First-principles data

Compound	Symmetry	Case	Functional	Result
wurtzite SiGe	-	(0001) plane strained biaxially by -1.2%	PET-OMat-S (machine-learned potential)	E_strain 3.707 meV per atom; ⟨σ∥⟩ (tension positive) -2.298 GPa
rhombohedral indium gallium antimonide InGa4Sb5	R3m	(0001) plane strained biaxially by -1.2%	r²SCAN	E_strain 3.158 meV per atom; ⟨σ∥⟩ (tension positive) -1.433 GPa
SrV2O6	C2/m	+2.4% biaxial strain in the (010) plane, other dimensions held	GGA-PBEsol	E_strain 4.512 meV per atom
CsCaP	P4/nmm	+1% biaxial strain in the (001) plane	PET-OMat-S (machine-learned potential)	E_strain 0.945 meV per atom; ⟨σ∥⟩ (tension positive) 0.409 GPa
V2GaC MAX phase	-	uniaxial strain ∥ [1-100]: +1%, transverse dimensions constant	PET-MAD-S 1.6 (machine-learned potential)	E_strain 1.030 meV per atom; σ_uniaxial (tensile > 0) 2.802 GPa
monoclinic ZrW2S5Se	Cm	(001) plane strained biaxially by +0.75%	r²SCAN+rVV10	E_strain 0.857 meV per atom; ⟨σ∥⟩ (tension positive) 0.894 GPa
B2NP	P-4m2	+2.4% biaxial strain in the (110) plane, other dimensions held	vdW-DF2	E_strain 16.46 meV per atom; ⟨σ∥⟩ (tension positive) 11.79 GPa
rhombohedral SnGeBi2Te5	R3m	+1.6% [1-100] uniaxial strain	r²SCAN+rVV10	E_strain 1.337 meV per atom; σ_uniaxial (tensile > 0) 0.813 GPa